Crystal	Symmetry	Functional	Remark	Total magnetic moment [μB per formula unit]
rhombohedral Sc2Te3 (scandium sesquitelluride)	R-3, #148	r²SCAN+rVV10	-	0.00
VO2	I41/amd	BEEF-vdW	another spin order may be lower	1.00
trigonal Zr3V2S2Se8	P3m1, #156	PBE+D3(BJ)	another spin order may be lower	2.14
cubic NaBa4Bi3O12	Im-3m, #229	DFT (r2SCAN)	-	0.00
Ba4Ti11O26	P1	r²SCANh	-	0.00
CsPt2P2	I4/mmm	r²SCAN+rVV10	-	0.00
FeCo2Rh	I4/mmm	DFT (r2SCAN)	another spin order may be lower	7.67